Calculated properties

| Compound | Space group | Functional | Result |
|---|---|---|---|
| double perovskite Cs2NaMoCl6 | Fm-3m | PBE | volume of the unit cell (40 atoms) 1189 Å³; volume per atom 29.73 Å³ |
| barium nickel antimonide BaNi5Sb3 | Cmcm, orthorhombic | r²SCAN | volume of the unit cell (Z = 4) 658.8 Å³ |